First-principles data

| formula | symmetry | system | functional | remark | energy difference ΔE relative to the ferromagnetically initialised solution [meV per Cr atom] |
|---|---|---|---|---|---|
| CrPd8 | I4/mmm, #139 | opposite spins on successive (101) layers | HSE06 hybrid DFT | doubtful: it includes the strain energy of another functional's geometry | -122.3 |
| CrPd4Au3 | I4/mmm | spins alternating (101) planes | r2SCAN meta-GGA | doubtful: it includes the strain energy of another functional's geometry | 11.82 |